Simulation summary

compound & symmetry & system & method & remark & result & lab value \\
\hline
SrMn$_2$(PO$_4$)$_2$ & R-3 & - & r2SCAN+U & - & E$_{form}$ -2.68 eV per atom & - \\
SrMg$_2$Au$_2$Ge$_2$ & R-3m & - & r2SCAN & - & density of states at the Fermi level 0.29 per eV per atom & - \\
Sc2CuSn6 & Cmmm & - & r2SCAN & - & elastic stiffness constant C$_{11}$ 119 GPa; elastic stiffness constant C$_{12}$ 42.9 GPa; elastic stiffness constant C$_{13}$ 61.3 GPa; elastic stiffness constant C$_{22}$ 112 GPa; elastic stiffness constant C$_{23}$ 42.6 GPa; elastic stiffness constant C$_{33}$ 107 GPa & - \\
ScPSe$_2$S$_2$ & P-1 & - & HSE06 & - & computed min. direct gap 2.36 eV; computed band gap with SOC 2.24 eV & - \\
La$_3$AlO$_6$ & Cmc2$_1$ & - & r2SCAN & - & electron effective mass along the a axis 1.6 mₑ; electron effective mass along [010] 4.1 mₑ; m$_e$*[001] 4.9 mₑ & - \\
Zr3SeCl7 & P3m1 & - & HSE06 & - & computed min. direct gap 1.37 eV & - \\
Pt$_5$Cu$_3$ & Cmmm & - & MACE-MPA-0 (machine-learned potential) & - & shear modulus (VRH average) 68.39 GPa; VRH Young's modulus 184.1 GPa; Poisson's ratio (Hill) 0.346; longitudinal acoustic velocity (polycrystalline average) 4.141 km/s; polycrystalline transverse sound velocity 2.011 km/s; Debye temperature (elastic) 277.1 K & - \\
YZrRu2 & P4/mmm & - & r2SCAN & - & product of resistivity and electron mean free path along the least favourable axis 11.8 ×10⁻¹⁶ Ω m² & - \\
InAlN$_2$ & P3m1 & P = 2.5 GPa & LDA & - & computed E$_g$ (direct) 1.066 eV & Al0.5In0.5N (alloy, wurtzite, P63mc): optical gap 2.56 eV (film, sputtered on sapphire, degenerate n-type 10^20-10^21 cm-3, Burstein-Moss shifted) \\
Sc$_2$CF$_2$ & R-3m & - & r2SCAN+rVV10 shifted to the HSE06 gap & - & computed blueshift of the absorption onset from the bandgap 0.51 eV; energy at which direct absorption first reaches 10 per micrometre 2.36 eV; optical absorption coefficient for vertical transitions at a wavelength of 589 nm 0.00 per μm; ideal solar cell efficiency for a 0.5 μm thick absorber with direct absorption only 11.7 % & - \\
orthorhombic ZrGe$_2$(010)/trigonal ZrS$_2$(0001) interface & - & - & r2SCAN+rVV10 & this method failed a lab check: work of separation & W$_{sep}$ 1.42 J/m2 & - \\
Y$_2$(CN$_2$)NI & Cmmm & - & r2SCAN & - & distance to the convex hull 5 meV atom⁻¹; atomisation energy per atom 5.86 eV per atom; theoretical density 5.00 g/cm^3; formation energy per atom including spin-orbit coupling -1.355 eV per atom & - \\